crystal & symmetry & system & method & remark & result \\
\hline
K$_2$Ag$_4$S$_3$ & C2/m, monoclinic & silver-site terbium, 4i, frac. coords. 0.48 0 0.87, growth conditions minimizing the defect's E$_{form}$ & r2SCAN with HSE06 band edges & further charges may be stable & formation energy E_f of the defect with charge +2 for a Fermi level at the top of the valence band 1.28 eV; formation energy E_f of the defect with charge +1 for a Fermi level at the top of the valence band 2.08 eV; formation energy E_f of the defect with charge 0 for a Fermi level at the top of the valence band 2.93 eV \\
K3Ag3As2 & R-3m & Ba_K center, Wyckoff position 6c at (0, 0, 0.41), growth conditions giving the defect its lowest formation energy & r2SCAN+rVV10 with HSE06 band edges & - & formation energy E_f of the defect with charge +1 for a Fermi level at the top of the valence band -0.51 eV; formation energy E_f of the defect with charge 0 for a Fermi level at the top of the valence band 1.10 eV \\
ordered GeSe0.75S0.25 & P-1 & H_i center, at the chemical potential limit most favorable to the defect & r2SCAN+rVV10 with HSE06 band edges & - & formation energy E_f of the defect with charge -1 for a Fermi level at the top of the valence band 2.36 eV \\
Sr2YSbO6 & P2_1/c & Mn_Sb center, at the chemical potential limit most favorable to the defect & r2SCAN with HSE06 band edges & - & formation energy E_f of the defect with charge -2 for a Fermi level at the top of the valence band 7.26 eV; formation energy E_f of the defect with charge -3 for a Fermi level at the top of the valence band 12.24 eV; formation energy E_f of the defect with charge -4 for a Fermi level at the top of the valence band 18.15 eV \\